{"compound": "Mg₃O₄Zn", "space_group": "Cm, monoclinic", "method": "r²SCAN", "remark": "signs depend on the cell's orientation", "nonlinear optical coefficient d31 [pm/V]": 1.88, "nonlinear optical coefficient d11 [pm/V]": 1.53, "nonlinear optical coefficient d33 [pm/V]": -1.34, "nonlinear optical coefficient d12 [pm/V]": -1.22, "nonlinear optical coefficient d13 [pm/V]": 0.55, "nonlinear optical coefficient d32 [pm/V]": -0.15}
{"compound": "Nb₂O₁₃Se₄", "space_group": "Pc, monoclinic", "method": "r²SCAN", "remark": "signs depend on the cell's orientation", "nonlinear optical coefficient d33 [pm/V]": -2.67, "nonlinear optical coefficient d32 [pm/V]": -1.34, "nonlinear optical coefficient d31 [pm/V]": 1.33, "nonlinear optical coefficient d13 [pm/V]": 1.17, "nonlinear optical coefficient d11 [pm/V]": 0.38, "nonlinear optical coefficient d12 [pm/V]": 0.38}
{"compound": "Be2GeSiP4", "space_group": "I-4", "method": "r²SCAN", "remark": "signs depend on the cell's orientation", "nonlinear optical coefficient d14 [pm/V]": 26.6, "nonlinear optical coefficient d31 [pm/V]": -1.04}
{"compound": "Ba₄SnTe₅", "space_group": "I4, tetragonal", "method": "r²SCAN", "remark": "signs depend on the cell's orientation", "nonlinear optical coefficient d33 [pm/V]": 40.5, "nonlinear optical coefficient d31 [pm/V]": 8.94}
{"compound": "tetragonal Ag₂CdI₄", "space_group": "I4̄2m, tetragonal", "method": "r²SCAN", "remark": "signs depend on the cell's orientation", "nonlinear optical coefficient d14 [pm/V]": -9.71}